Calculated properties

Formula, Symmetry, System, Theory, Result, experimental value
paraelectric barium monoaluminate, -, "+5.4% shear, axes [1-100] and [0001]", r2SCAN+D3(BJ)-ATM, lowest optical phonon at the zone centre (negative if imaginary) 46.75 cm⁻¹; mean electronic relative permittivity 2.857; long-wavelength refractive index (mean over directions) 1.690, unstrained BaAl2O4 (P63): refractive index = 1.683 (at 589 nm)
Sc3Zr, #25, -, PBEsol, lowest optical phonon at the zone centre (negative if imaginary) 102.7 cm⁻¹; electron-phonon coupling constant λ 0.562; electrons' mean free path at 300 K 1.863 nm, -